{"formula": "triclinic KSr4GdYAl(BO3)6", "sg": "P1", "xc": "r2SCAN", "volume of the unit cell [Å³]": 385.0, "number of atoms in the cell": 32}
{"formula": "orthorhombic Ba2MnAs2", "sg": "Ibam", "xc": "r2SCAN+rVV10", "unit cell volume (20 atoms) [Å³]": 609.4}
{"formula": "trigonal MgPb2", "sg": "P-3m1", "xc": "r2SCAN", "cell volume V [Å³]": 84.54, "number of formula units Z": 1, "volume per atom [Å³]": 28.18}
{"formula": "triclinic Au6GaSi", "sg": "P-1", "xc": "r2SCAN", "unit cell volume [Å³]": 146.2, "number of formula units Z": 1}
{"formula": "trigonal Cr2NbWN4", "sg": "P3m1", "xc": "r2SCAN", "cell volume V (Z = 1) [Å³]": 89.83}
{"formula": "monoclinic CaMgCd2Cl8", "sg": "P2/m", "xc": "PBE+D3(BJ)", "unit cell volume (12 atoms) [Å³]": 298.4}
{"formula": "hexagonal TaNbGaC", "sg": "P6_3mc", "xc": "r2SCAN", "volume of the conventional unit cell [Å³]": 114.5, "number of formula units Z": 2}
{"formula": "NbWSe4", "sg": "Pmma", "xc": "rVV10", "conventional cell volume [Å³]": 265.2, "number of atoms in the cell": 12, "volume per atom [Å³]": 22.10}
{"formula": "rhombohedral PdAl", "sg": "R-3m", "xc": "r2SCAN", "unit cell volume (hexagonal axes, Z = 3) [Å³]": 85.27, "volume per atom [Å³]": 14.21}
{"formula": "trigonal BaIrAlO6", "sg": "P-31m", "xc": "r2SCAN", "unit cell volume (Z = 2) [Å³]": 257.0}
{"formula": "hexagonal Ta2GeC", "sg": "P6_3/mmc", "xc": "revTPSS", "unit cell volume [Å³]": 111.1, "number of formula units Z": 2}
{"formula": "tetragonal SrTe3", "sg": "P-42_1m", "xc": "PBEsol", "unit cell volume [Å³]": 249.8, "number of atoms in the cell": 8}